Computed values

compound	space group	method	remark	result
CaNi3SiGe3O12	R-3	r2SCAN	another spin order may be lower	total spin moment 6.0 μB/formula unit
KTi9NbGa26O5	I4mm	r2SCAN	-	net magnetic moment 0.00 μB per formula unit